Computed values

- Co$_{4}$V$_{2}$Si$_{3}$Ge (Amm2, No. 38): r²SCAN+rVV10 (remark: another spin order may be lower) magnetic moment 5.31 μB per formula unit
- Zr$_{4}$N$_{4}$SeBr$_{2}$ (R$\bar{3}$m, No. 166): r²SCAN+D4 magnetic moment 0.00 μB per formula unit
- Sr$_{4}$Au$_{3}$Zn (Pmm2, No. 25): r2SCAN meta-GGA magnetic moment 0.00 μB per formula unit
- SrRhF$_{6}$ (P$\bar{1}$, No. 2): r2SCAN meta-GGA magnetic moment 1.00 μB per formula unit